First-principles data

compound, space group, theory, remark, kinetic barrier to dissociation of surface-bound H₂ with the r2SCAN meta-GGA [eV], "E_TS(H₂ dissociation, r²SCAN) [eV]"
(101̄1)-oriented Fe₈Ga surface, R3̄, r2SCAN meta-GGA, "on (10−11), next to Fe", 0.10, -0.16